Computed values

Calculations on In6O12Sb (#148) with r²SCAN yield a unit cell volume (hexagonal axes) of 701.1 Å³ and a number of atoms in the cell of 57.
Calculations on HfPt2 (#139) with BLYP yield a volume of the unit cell of 110.6 Å³, a number of atoms in the cell of 6 and a volume per atom of 18.43 Å³.
Calculations on GaHf6N4 (#63) with r²SCAN yield a volume of the conventional unit cell (44 atoms) of 601.0 Å³.
Calculations on Nd2Zr2O7 (Fd-3m) with revPBE+D3 yield a cell volume V of 1228 Å³ and a number of atoms in the cell of 88.
Calculations on GaO2Ta (#187) with r²SCAN yield a unit cell volume of 53.36 Å³, a number of atoms in the cell of 4 and a volume per atom of 13.34 Å³.
Calculations on HfO6Sn2 (#8) with GGA-PBEsol yield a conventional cell volume of 235.9 Å³, a number of formula units Z of 2 and a volume per atom of 13.11 Å³.
Calculations on TlCu3Se2 (C2/m) with GGA-PBEsol yield a conventional cell volume of 450.7 Å³ and a number of atoms in the cell of 24.
Calculations on AuSi2Y (#63) with r²SCAN yield a unit cell volume of 300.2 Å³ and a number of formula units Z of 4.